Simulation summary

r2SCAN meta-GGA gives K3LaSi2O7 (P63/mmc) an EFG tensor eigenvalue V$_{zz}$ for La of -6.94 ×10²¹ V/m², an electric field gradient asymmetry η at the lanthanum nucleus of 0.00, an absolute value of the nuclear quadrupole coupling constant of lanthanum of 34.5 MHz, a maximum lanthanum nuclear quadrupole resonance (NQR) frequency of 7.40 MHz, an EFG tensor eigenvalue V$_{zz}$ for Si of 2.37 ×10²¹ V/m² and an electric field gradient asymmetry η at the silicon nucleus of 0.00.

r2SCAN meta-GGA gives orthorhombic Ba$_{2}$Pb intermetallic (Pnma, No. 62) a hole mass along the b-axis of 0.15 mₑ, an effective mass of holes in the c direction of 0.98 mₑ and a hole effective mass along [100] of 1.2 mₑ.